## ordered Cs0.8Rb0.2Br (I4/mmm)
r2SCAN+rVV10 shifted to the HSE06 gap results
direct absorption edge (α = 1 μm⁻¹): 5.54 eV
calculated offset of the absorption onset above the band gap: 0.02 eV
direct absorption edge (α = 10 μm⁻¹): 6.14 eV
α_direct at λ = 589 nm: 0.00 per μm
ideal solar conversion efficiency of a 0.5 micron thick PV cell without phonon-assisted absorption: 0.0 %

## C22H26CdN8O6 (P-1)
r2SCAN+rVV10 shifted to the HSE06 gap results
direct absorption edge (α = 1 μm⁻¹): 4.83 eV
calculated offset of the absorption onset above the band gap: 0.38 eV
direct absorption edge (α = 10 μm⁻¹): 5.09 eV
α_direct at λ = 589 nm: 0.00 per μm
ideal solar conversion efficiency of a 0.5 micron thick PV cell without phonon-assisted absorption: 0.0 %

## Rb2LiRhBr6 (P-3m1)
r2SCAN+rVV10 shifted to the HSE06 gap results
direct absorption edge (α = 1 μm⁻¹): 3.07 eV
calculated offset of the absorption onset above the band gap: 0.24 eV
direct absorption edge (α = 10 μm⁻¹): 3.75 eV
α_direct at λ = 589 nm: 0.00 per μm
ideal solar conversion efficiency of a 0.5 micron thick PV cell without phonon-assisted absorption: 3.9 %

## Cs2AgLaI6 (P-3m1)
r2SCAN+rVV10 shifted to the HSE06 gap results
direct absorption edge (α = 1 μm⁻¹): 3.51 eV
calculated offset of the absorption onset above the band gap: 0.15 eV
direct absorption edge (α = 10 μm⁻¹): 3.82 eV
α_direct at λ = 589 nm: 0.00 per μm
ideal solar conversion efficiency of a 0.5 micron thick PV cell without phonon-assisted absorption: 1.2 %

## C4H14MgN2O10P2 (P21)
r2SCAN+rVV10 shifted to the HSE06 gap results
direct absorption edge (α = 1 μm⁻¹): 5.78 eV
calculated offset of the absorption onset above the band gap: 0.07 eV
direct absorption edge (α = 10 μm⁻¹): 6.54 eV
α_direct at λ = 589 nm: 0.00 per μm
ideal solar conversion efficiency of a 0.5 micron thick PV cell without phonon-assisted absorption: 0.0 %

## C12H12Br2CdN2 (C2/c)
r2SCAN+rVV10 shifted to the HSE06 gap results
direct absorption edge (α = 1 μm⁻¹): 3.53 eV
calculated offset of the absorption onset above the band gap: 0.08 eV
direct absorption edge (α = 10 μm⁻¹): 3.94 eV
α_direct at λ = 589 nm: 0.00 per μm
ideal solar conversion efficiency of a 0.5 micron thick PV cell without phonon-assisted absorption: 0.9 %

## C3H7ClN8 (P-1)
r2SCAN+rVV10 shifted to the HSE06 gap results
direct absorption edge (α = 1 μm⁻¹): 5.38 eV
calculated offset of the absorption onset above the band gap: 0.13 eV
direct absorption edge (α = 10 μm⁻¹): 5.42 eV
α_direct at λ = 589 nm: 0.00 per μm
ideal solar conversion efficiency of a 0.5 micron thick PV cell without phonon-assisted absorption: 0.0 %

## GeOCl2 (Pnna)
r2SCAN+rVV10 shifted to the HSE06 gap results
direct absorption edge (α = 1 μm⁻¹): 5.76 eV
calculated offset of the absorption onset above the band gap: 0.14 eV
direct absorption edge (α = 10 μm⁻¹): 6.25 eV
α_direct at λ = 589 nm: 0.00 per μm
ideal solar conversion efficiency of a 0.5 micron thick PV cell without phonon-assisted absorption: 0.0 %

## YAgCl4 (P2/m)
r2SCAN+rVV10 shifted to the HSE06 gap results
direct absorption edge (α = 1 μm⁻¹): 4.95 eV
calculated offset of the absorption onset above the band gap: 0.90 eV
direct absorption edge (α = 10 μm⁻¹): 5.09 eV
α_direct at λ = 589 nm: 0.00 per μm
ideal solar conversion efficiency of a 0.5 micron thick PV cell without phonon-assisted absorption: 0.0 %

## CdH2Se2O8 (P21/c)
r2SCAN shifted to the HSE06 gap results
direct absorption edge (α = 1 μm⁻¹): 5.52 eV
calculated offset of the absorption onset above the band gap: 0.63 eV
direct absorption edge (α = 10 μm⁻¹): 6.15 eV
α_direct at λ = 589 nm: 0.00 per μm
ideal solar conversion efficiency of a 0.5 micron thick PV cell without phonon-assisted absorption: 0.0 %

## calcium diselenite (CaSe2O5) (C2/c)
r2SCAN shifted to the HSE06 gap results
direct absorption edge (α = 1 μm⁻¹): 5.04 eV
calculated offset of the absorption onset above the band gap: 0.12 eV
direct absorption edge (α = 10 μm⁻¹): 5.10 eV
α_direct at λ = 589 nm: 0.00 per μm
ideal solar conversion efficiency of a 0.5 micron thick PV cell without phonon-assisted absorption: 0.0 %

## Al2VS4 (C2/m)
r2SCAN shifted to the HSE06 gap results
direct absorption edge (α = 1 μm⁻¹): 3.21 eV
calculated offset of the absorption onset above the band gap: 0.52 eV
direct absorption edge (α = 10 μm⁻¹): 3.59 eV
α_direct at λ = 589 nm: 0.00 per μm
ideal solar conversion efficiency of a 0.5 micron thick PV cell without phonon-assisted absorption: 2.5 %